DFT results

CrMnS₄ (space group C2/m) by r²SCAN+rVV10 → unit cell volume (12 atoms) 210.0 Å³
Zn₄YCd (space group P6/mmm) by hybrid DFT (HSE06) → unit cell volume (Z = 1) 112.7 Å³, volume per atom 18.79 Å³
Cu₂YBa₂TlO₇ (space group P4/mmm) by r²SCAN+rVV10 → unit cell volume (13 atoms) 183.2 Å³
SnTiF₆ (space group Fm-3m) by DFT (r2SCAN) → unit cell volume (Z = 4) 619.2 Å³
AlCoRu (space group Cmcm) by hybrid DFT (HSE06) → unit cell volume (12 atoms) 158.8 Å³
Nb₅Ta₃N₈ (space group P3m1) by DFT (r2SCAN) → unit cell volume 173.5 Å³, number of formula units Z 1
LiCr3O8 (space group Pnnm) by hybrid DFT (HSE06) → unit cell volume (24 atoms) 286.3 Å³
ZrHfGe₂O₈ (space group I-4m2) by SevenNet-l3i5 (machine-learned potential) → unit cell volume 288.1 Å³, number of formula units Z 2
zinc germanium diphosphide (space group Fdd2) by DFT-PBEsol → unit cell volume (Z = 8) 632.8 Å³
Pd2In3 (space group P-3m1) by DFT-PBE → unit cell volume (5 atoms) 103.9 Å³
cubic barium zirconium oxide by DFT-PBE → unit cell volume 75.59 Å³, number of formula units Z 1
In₃Sc₂TmTe₆ (space group C2/m) by r²SCAN+rVV10 → unit cell volume (24 atoms) 739.7 Å³
rock-salt barium monoselenide (space group Fm-3m) by DFT (r2SCAN) → unit cell volume (8 atoms) 293.7 Å³
YMgGa3 (space group I-4m2) by DFT (r2SCAN) → unit cell volume (10 atoms) 197.2 Å³
Ta2OsRu (space group C2) by DFT-PBEsol → unit cell volume (8 atoms) 125.9 Å³, volume per atom 15.74 Å³
Co₃TaB₂ (space group P6/mmm) by HSE12s → unit cell volume (6 atoms) 56.67 Å³, volume per atom 9.446 Å³
Zn₂MgCa₃N₂As₂ (space group Pm) by DFT-PBEsol → unit cell volume 180.4 Å³, number of formula units Z 1, volume per atom 18.04 Å³
PdRh₂Si₃ (space group P2₁2₁2₁) by DFT (r2SCAN) → unit cell volume (24 atoms) 338.2 Å³
CuSrGe (space group P6₃/mmc) by DFT (r2SCAN) → unit cell volume 140.3 Å³, number of formula units Z 2
Al₆ZnSr₂ (space group C2/m) by hybrid DFT (HSE06) → unit cell volume 393.3 Å³, number of formula units Z 2
NO2 (space group P-1) by SevenNet-l3i5+D3(BJ) (machine-learned potential) → unit cell volume (Z = 2) 78.42 Å³
GaCuY₂ (space group Fm-3m) by PET-OMat-S (machine-learned potential) → unit cell volume (16 atoms) 354.6 Å³
Ti₃Te₂Se (space group C2/m) by r²SCAN+D3(BJ) → unit cell volume 508.9 Å³, number of atoms in the cell 24
IrCr₂B₂ (space group Pnnm) by DFT (r2SCAN) → unit cell volume 203.8 Å³, number of atoms in the cell 20